First-principles data

Calculations on W₃Mo (Fm-3m) with PBEsol+DMFT yield a Sommerfeld coefficient γ of 4.900 mJ/(mol K²). With PBEsol+DMFT, we obtain for ZrFe₂Sn (Fm-3m) a Sommerfeld coefficient γ of 1.360 mJ/(mol K²). With DFT-r2SCAN, we obtain for Cr4GaC2P (P-6m2) an E_above_hull of 43 meV/atom, an atomisation energy per atom of 4.59 eV atom⁻¹, a density of states at the Fermi energy of 0.54 per eV per atom, a bare linear specific-heat coefficient γ_b of 10.16 mJ/(mol K²) and a ρ of 6.01 g/cm^3. With PBEsol+DMFT, we obtain for A15 Mo₃Al (Pm-3n) (-2% uniaxial strain along [111]) a Sommerfeld coefficient γ of 4.408 mJ/(mol K²).